Simulation summary

Task: estimate the LDA result for germanium difluoride (GeF2) (P212121, #19).
Answer: lowest optical phonon at the zone centre (negative if imaginary) 74.92 cm⁻¹

Q: What does BEEF-vdW give for lithium barium oxide (Li2BaO2) (P-3m1, #164)?
A: The lowest optical phonon at the zone centre (negative if imaginary) is 133.6 cm⁻¹.

Q: What does r2SCAN give for the Ti-Cu-Pd compound Ti2CuPd5 (I4/mmm, #139) ((001)-plane biaxial strain: -3.6%, cell clamped out of plane)?
A: The lowest optical phonon at the zone centre (negative if imaginary) is 94.22 cm⁻¹.

Q: What does r2SCAN give for the Eu-La-Zn-In compound EuLaZn3In (P3m1, #156)?
A: The lowest optical phonon at the zone centre (negative if imaginary) is 46.17 cm⁻¹.

Task: estimate the PET-MAD-S 1.6 (machine-learned potential) result for Fr5CuO2Te (P4/mmm, #123) ((110)-plane biaxial strain: -3%, cell clamped out of plane).
Answer: lowest optical phonon at the zone centre (negative if imaginary) 16.24 cm⁻¹

Task: estimate the PBEsol result for LuCoPO (P4/nmm, #129) ((001) plane strained biaxially by -0.75%).
Answer: lowest optical phonon at the zone centre (negative if imaginary) 73.49 cm⁻¹

Task: estimate the MACE-MPA-0 (machine-learned potential) result for ordered Cs0.5K0.5InPb (P4mm, #99) ([100]–[001] shear strain: +3.38%).
Answer: lowest optical phonon at the zone centre (negative if imaginary) 36.69 cm⁻¹

Q: What does Stillinger-Weber (force field) give for ordered Cd0.6Hg0.4Se (I-4m2, #119) (ε_[100] = +1%, uniaxial)?
A: The lowest optical phonon at the zone centre (negative if imaginary) is 43.62 cm⁻¹.

Task: estimate the CAM-B3LYP result for silver(I) carbonate (Ag2CO3) (P21/m, #11) (under an applied pressure of 7.5 GPa).
Answer: lowest optical phonon at the zone centre (negative if imaginary) 21.36 cm⁻¹

Q: What does r2SCAN give for zinc-blende AlP (F-43m) (+3.6% uniaxial strain along [111], other dimensions held)?
A: The lowest optical phonon at the zone centre (negative if imaginary) is 410.6 cm⁻¹, the mean electronic relative permittivity is 7.394, the long-wavelength refractive index (mean over directions) is 2.719 and the birefringence (extraordinary less ordinary index) is 0.045.
Experiment gives unstrained AlP (F-43m) an electronic permittivity of 7.56. Experiment gives unstrained AlP (zincblende, F-43m) a refractive index of 3 (298 K).

Q: What does rVV10 give for hafnium tin oxide (HfSnO) (P3m1, #156)?
A: The lowest optical phonon at the zone centre (negative if imaginary) is 60.23 cm⁻¹.

Task: estimate the r2SCAN result for ilmenite-type ZnTiO3 (R-3) (+2.4% biaxial strain in the (0001) plane).
Answer: lowest optical phonon at the zone centre (negative if imaginary) 128.5 cm⁻¹, mean electronic relative permittivity 5.386, long-wavelength refractive index (mean over directions) 2.321 and birefringence (extraordinary less ordinary index) -0.273

Q: What does PBEsol give for the Pd-Au compound PdAu5 (Cmmm, #65)?
A: The lowest optical phonon at the zone centre (negative if imaginary) is 75.02 cm⁻¹.

Task: estimate the CHGNet 0.3.0 (machine-learned potential) result for sodium silver aluminum sulfide (NaAgAl2S4) (I-4, #82) ((001) plane strained biaxially by -2%).
Answer: lowest optical phonon at the zone centre (negative if imaginary) 43.54 cm⁻¹

Q: What does HSE12s give for In3SbSe2 (Immm) (at 0.5 GPa)?
A: The lowest optical phonon at the zone centre (negative if imaginary) is 20.50 cm⁻¹.

Task: estimate the HSEsol result for C15 TiCr2 ((001)-plane biaxial strain: +3%, cell clamped out of plane).
Answer: lowest optical phonon at the zone centre (negative if imaginary) 222.2 cm⁻¹

Q: What does r2SCAN give for ordered NiSn1.25Ge0.75 (P-43m, #215) (ε_[001] = +2.4%, uniaxial)?
A: The lowest optical phonon at the zone centre (negative if imaginary) is 56.51 cm⁻¹.

Task: estimate the rVV10 result for C2Cl4N3P (Cmcm).
Answer: lowest optical phonon at the zone centre (negative if imaginary) 36.39 cm⁻¹

Task: estimate the r²SCAN+D3(BJ) result for 1T-tantalum diselenide (P-3m1, #164) (ε_[1-100] = -1%, uniaxial).
Answer: lowest optical phonon at the zone centre (negative if imaginary) 153.7 cm⁻¹

Task: estimate the PET-OMAD-S (machine-learned potential) result for ZnGa2SiAs4 (I-42m) (+1% biaxial strain in the (100) plane).
Answer: lowest optical phonon at the zone centre (negative if imaginary) 74.79 cm⁻¹

Q: What does HSE06 give for strontium gold lithium silicide (SrAuLiSi2) (I-4m2, #119)?
A: The lowest optical phonon at the zone centre (negative if imaginary) is 94.31 cm⁻¹.

Task: estimate the r2SCAN result for ScTiN2 (R-3m).
Answer: lowest optical phonon at the zone centre (negative if imaginary) 222.8 cm⁻¹, resistivity from phonons at 300 K (in the basal plane) 15.47 μΩ cm, resistivity from phonons at 300 K (along c) 14.55 μΩ cm, electron-phonon coupling constant λ 0.454 and electrons' mean free path at 300 K 6.801 nm

Task: estimate the SevenNet-l3i5 (machine-learned potential) result for hafnium niobium vanadium nitride (Hf2NbVN2) (Pm, #6).
Answer: lowest optical phonon at the zone centre (negative if imaginary) 77.60 cm⁻¹

Task: estimate the PBEsol result for Cs3TaS2Se2 (Fmm2).
Answer: lowest optical phonon at the zone centre (negative if imaginary) 34.75 cm⁻¹, mean electronic relative permittivity 3.876 and long-wavelength refractive index (mean over directions) 1.969